First-principles data

r²SCAN+rVV10 gives trigonal Cs₂LiIrCl₆ (space group #164) a Li NQCC (absolute value) of 0.022 MHz, a highest-frequency Li NQR line of 0.011 MHz, a Vzz at the Cl nucleus of 18.9 ×10²¹ V/m², a η of the EFG at Cl of 0.13, a Cl NQCC (absolute value) of 37.4 MHz and a highest-frequency Cl NQR line of 18.7 MHz.

r²SCAN gives rhombohedral BaCaAg₄In₂ (space group #166) a Ca NQCC (absolute value) of 1.10 MHz, a highest-frequency Ca NQR line of 0.235 MHz, a Vzz at the In nucleus of 12.0 ×10²¹ V/m², a η of the EFG at In of 0.00, an In NQCC (absolute value) of 224 MHz and a highest-frequency In NQR line of 37.3 MHz.

r²SCAN gives tetragonal La₂Rh₄ZnSi₃ (space group #115) a Zn NQCC (absolute value) of 6.47 MHz and a highest-frequency Zn NQR line of 1.94 MHz.

r²SCAN predicts that Na3MoO4(IO3) (space group P-1) has an I NQCC (absolute value) of 932 MHz and a highest-frequency I NQR line of 279 MHz.

r²SCAN predicts that orthorhombic TiMn₂B₄ (space group #71) has a Mn NQCC (absolute value) of 18.8 MHz and a highest-frequency Mn NQR line of 5.03 MHz.

r²SCAN predicts that trigonal BaCaAu₂Zn₂ (space group #164) has a Zn NQCC (absolute value) of 20.3 MHz and a highest-frequency Zn NQR line of 6.10 MHz.

r²SCAN+rVV10 gives monoclinic ScBr₂Cl (space group #12) a Br NQCC (absolute value) of 94.8 MHz, a highest-frequency Br NQR line of 47.7 MHz, a Vzz at the Cl nucleus of -5.50 ×10²¹ V/m², a η of the EFG at Cl of 0.37, a Cl NQCC (absolute value) of 10.9 MHz and a highest-frequency Cl NQR line of 5.56 MHz.

r²SCAN+U predicts that triclinic Gd₂CuPo₂O₆(SO₄)₂ (space group #2) has a S NQCC (absolute value) of 1.95 MHz and a highest-frequency S NQR line of 1.00 MHz.

r²SCAN+rVV10 predicts that orthorhombic RbNaSe₃ (space group #36) has a Na NQCC (absolute value) of 0.682 MHz and a highest-frequency Na NQR line of 0.353 MHz.

r²SCAN predicts that tetragonal TiNbRh₂ (space group #123) has a Nb NQCC (absolute value) of 16.9 MHz, a highest-frequency Nb NQR line of 2.82 MHz, a Vzz at the Rh nucleus of -1.93 ×10²¹ V/m² and a η of the EFG at Rh of 0.00.

r²SCAN gives orthorhombic Ga₂GeO₄F₂ (space group #62) a Ge NQCC (absolute value) of 5.69 MHz, a highest-frequency Ge NQR line of 0.891 MHz, a Vzz at the F nucleus of 12.4 ×10²¹ V/m² and a η of the EFG at F of 0.23.

r²SCAN predicts that rhombohedral MgPdO₃ (space group #161) has an O NQCC (absolute value) of 8.75 MHz and a highest-frequency O NQR line of 2.40 MHz.

r²SCAN+rVV10 predicts that tetragonal SrCaSnCl₆ (space group #102) has a Ca NQCC (absolute value) of 0.861 MHz, a highest-frequency Ca NQR line of 0.173 MHz, a Vzz at the Sn nucleus of 1.96 ×10²¹ V/m² and a η of the EFG at Sn of 0.63.

r²SCAN+rVV10 predicts that hexagonal SrPtSb (space group #187) has a Sb NQCC (absolute value) of 64.2 MHz and a highest-frequency Sb NQR line of 19.3 MHz.

r²SCAN predicts that Sr2ZnPtO6 (space group P21/c) has a Zn NQCC (absolute value) of 0.727 MHz and a highest-frequency Zn NQR line of 0.212 MHz.

r²SCAN predicts that SrPd2InGa (space group P4/nmm) has an In NQCC (absolute value) of 64.7 MHz, a highest-frequency In NQR line of 10.8 MHz, a Vzz at the Ga nucleus of -3.00 ×10²¹ V/m², a η of the EFG at Ga of 0.00, a Ga NQCC (absolute value) of 12.4 MHz and a highest-frequency Ga NQR line of 6.21 MHz.

r²SCAN gives monoclinic VMnPd₃ (space group #15) a Mn NQCC (absolute value) of 7.62 MHz and a highest-frequency Mn NQR line of 2.02 MHz.

r²SCAN predicts that hexagonal CrV₃S₆ (space group #182) has a S NQCC (absolute value) of 4.94 MHz and a highest-frequency S NQR line of 2.57 MHz.

r²SCAN+rVV10 predicts that monoclinic C₁₄H₁₈BrNO₄S (space group #4) has a S NQCC (absolute value) of 10.6 MHz, a highest-frequency S NQR line of 5.35 MHz, a Vzz at the Br nucleus of 67.7 ×10²¹ V/m², a η of the EFG at Br of 0.04, a Br NQCC (absolute value) of 505 MHz and a highest-frequency Br NQR line of 253 MHz.

r²SCAN gives RuZnSn4 (space group I4/mcm) a Zn NQCC (absolute value) of 21.9 MHz, a highest-frequency Zn NQR line of 6.57 MHz, a Vzz at the Sn nucleus of 5.52 ×10²¹ V/m² and a η of the EFG at Sn of 0.96.

r²SCAN+rVV10 predicts that triclinic C₁₅H₁₇ClCuN₂O₂ (space group #2) has a Cl NQCC (absolute value) of 23.6 MHz and a highest-frequency Cl NQR line of 11.9 MHz.

r²SCAN predicts that YBi2O4Cl (space group P4/mmm) has a Cl NQCC (absolute value) of 1.12 MHz and a highest-frequency Cl NQR line of 0.559 MHz.

r²SCAN+rVV10 gives rhombohedral RbCeS₂ (space group #166) a S NQCC (absolute value) of 0.495 MHz and a highest-frequency S NQR line of 0.247 MHz.

r²SCAN+rVV10 gives monoclinic CH₈GaN (space group #15) a Ga NQCC (absolute value) of 63.1 MHz, a highest-frequency Ga NQR line of 31.6 MHz, a Vzz at the C nucleus of 3.30 ×10²¹ V/m² and a η of the EFG at C of 0.01.